ordered UGe<sub>1.5</sub>Si<sub>1.5</sub> (Pmmm, no. 47) by DFT (r2SCAN) => largest atomic moment 1.39 μB, magnetisation 0.00 T, size of the spin polarisation at Fermi level 0.00 %, lead of parallel spins over the best other order -71 meV per magnetic atom
CaNiPdAl5 (Imm2) by DFT (r2SCAN) => elastic constant (C44) 47.3 GPa, elastic constant (C55) 52.6 GPa, elastic constant (C66) 67.1 GPa
O<sub>4</sub>Rh<sub>2</sub>Zn spinel, element: O by r2SCAN, harmonic => lowest optical phonon at Γ (negative if imaginary) by r2SCAN 170 cm⁻¹, highest phonon at Γ without the LO shift by r2SCAN 619 cm⁻¹, lowest phonon among the waves that double the cell (negative if imaginary) by r2SCAN 92 cm⁻¹, most imaginary phonon (negative, or 0 if there is none) by r2SCAN 0 cm⁻¹, top of the phonon spectrum by r2SCAN 628 cm⁻¹, mean phonon frequency by r2SCAN 385 cm⁻¹
AuPbPdZr (F-43m, no. 216) by TM => density of states within about 0.2 eV of the Fermi level 0.417 states/eV per atom, mean Fermi velocity 6.501 10⁵ m/s
LaCu2O4 (I41/a) by DFT (r2SCAN) => gap slope with pressure -5.7 meV/GPa, theoretical gap slope with log volume 0.88 eV, theoretical least direct gap slope with log volume 0.90 eV, log moment slope with log volume 0.12, hydrostatic bulk modulus 152 GPa
ordered V<sub>3</sub>Sn<sub>0.75</sub>Ge<sub>0.25</sub> (Pmmm, no. 47), Mössbauer signal from 119Sn nuclei by DFT (r2SCAN) => mean isomer shift against CaSnO3 or SnO2 1.44 mm/s
RbKSrCr2O8 (R3m) by SOGGA (remark: doubtful: the cell and its end members may not have kept one structure) => energy of mixing from K2SrCr2O8 and Rb2SrCr2O8 in the R-3m structure 2.352 meV/atom
F<sub>6</sub>K<sub>2</sub>LiRu (I4/mmm, no. 139) by DFT (r2SCAN) => formation energy -2.7 eV/atom
AgC<sub>4</sub>NH<sub>3</sub>I (P-1, no. 2) by r2SCAN+rVV10 => bulk modulus 15 GPa
As<sub>4</sub>Ba<sub>2</sub>LaPa (P2/m, no. 10) by r2SCAN+rVV10 => energy above hull 4 meV/atom, cohesive energy 4.96 eV/atom, density 6.29 g/cm³, formation energy with spin-orbit coupling -1.498 eV/atom
ordered LaNi<sub>2</sub>Ge<sub>1.5</sub>Si<sub>0.5</sub> (P-4m2, no. 115) by DFT (r2SCAN) => bulk modulus 123 GPa
Li<sub>2</sub>Se<sub>4</sub>SnZn (I-42m, no. 121) by Boltzmann equation in r2SCAN+rVV10 => share of the lattice thermal conductivity that is tunnelling between modes at 300 K by the Boltzmann equation in r2SCAN 1.05 %, ratio of the best direction's lattice thermal conductivity to the worst's at 300 K by the Boltzmann equation in r2SCAN 2.00, lattice thermal conductivity in its worst direction at 300 K by the Boltzmann equation in r2SCAN 5.88 W/(m K), mean width of the phonons, as a share of their frequency, at 300 K by the Boltzmann equation in r2SCAN 1.07 %, mean lattice thermal conductivity in r2SCAN with dispersion forces at 300 K 9.78 W/(m K)
amorphous Si81Mg14Y5 oxynitride with 39% N by DFT (r2SCAN) (remark: a learned potential made the glass) => formation energy -2.166 eV/atom
BSTa<sub>2</sub> (P6<sub>3</sub>/mmc, no. 194) by r2SCAN, from the Fermi surface => mean plasma frequency 5.30 eV
C26H16N6 (P-1) by r2SCAN+rVV10 => elastic constant (C24) -3.2 GPa, elastic constant (C25) -2.4 GPa, elastic constant (C26) 2.9 GPa, elastic constant (C34) -2.6 GPa, elastic constant (C35) 1.6 GPa, elastic constant (C36) 1.6 GPa
pyrite-type ZnSe2 (Pa-3) by r2SCAN shifted to the HSE06 gap => refractive index at long wavelengths 3.04, electronic permittivity 9.22, refractive index at 589 nm 3.63, onset of direct absorption at 1 per μm 2.14 eV, theoretical onset above band gap 0.47 eV, onset of direct absorption at 10 per μm 2.43 eV
Ca2ScNbO6 (P21/c), electrons by r2SCAN + SOC => Seebeck coefficient at 900 K (doping 1e+18 per cm³) -781 μV/K, Seebeck coefficient at 900 K (doping 1e+19 per cm³) -583 μV/K, Seebeck coefficient at 900 K (doping 1e+20 per cm³) -386 μV/K, Seebeck coefficient at 900 K (doping 1e+21 per cm³) -199 μV/K
Mg2CdZnSe4 (I-42m) by r2SCAN and r2SCAN+rVV10 => electronic permittivity 5.22, ionic permittivity 2.79, refractive index 2.28, birefringence 0.033, reflectance below the gap 0.153, electronic polarisability 28.6 Å³ per formula unit
Ag<sub>12</sub>Ca (I4/mmm, no. 139) by DFT (r2SCAN) => mean Bader charge (Ca) 1.47 e, mean Bader charge (Ag) -0.12 e
Li3Bi7S12 (C2/m) by DFT (r2SCAN) => nearest neighbours (Li–S) 2.52 Å, nearest neighbours (Bi–S) 2.58 Å
CaCu<sub>2</sub>P<sub>2</sub> (I4/mmm, no. 139) by DFT (r2SCAN) => formation energy -0.7 eV/atom
ordered Sn<sub>0.5</sub>Si<sub>0.5</sub>O<sub>2</sub> (I-4, no. 82), at 2.5 GPa by CHGNet 0.3.0+D3(BJ) (machine-learned potential) => volume 15 Å³/atom
I<sub>6</sub>K<sub>2</sub>MgPb (Fm-3m, no. 225) by DFT (r2SCAN) (remark: doubtful) => hole mass (harmonic mean over directions) 0.929 m_e
Co<sub>2</sub>Ir (Immm, no. 71) by DFT (r2SCAN) => unscreened plasma energy of free electrons 6.48 eV, least unscreened plasma energy over polarisations 6.05 eV, lowest plasmon 20.40 eV, plasmonic quality −ε1/ε2 at 633 nm 0.30, sunlight absorbed by an opaque piece 31 %, daylight through a 10 nm film 16 %